DFT results

PbGe₂Si₂ (space group Imm2) by DFT (r2SCAN) (remark: without LO-TO splitting) => top zone-centre optical mode 435 cm-1
Nb₄SbS₈ (space group P6₃/mmc) by DFT (r2SCAN) => zz component of the Sb electric-field-gradient tensor in its principal axis system 6.10 ×10²¹ V/m², quadrupole asymmetry parameter for antimony 0.00, magnitude of the Sb quadrupole coupling constant 80.1 MHz, highest Sb NQR frequency 24.0 MHz
YbTa₂B₆ (space group P6/mmm) by DFT (r2SCAN) => Yb 5d PDOS at E_F (states/eV/Yb atom) 0.24, Yb 4f PDOS at E_F (states/eV/Yb atom) 1.10, Ta 5d PDOS at E_F (states/eV/Ta atom) 0.34, B 2p PDOS at E_F (states/eV/B atom) 0.073
SrTaSO₇ (space group P1̄) by DFT (r2SCAN) => computed band-gap energy 2.49 eV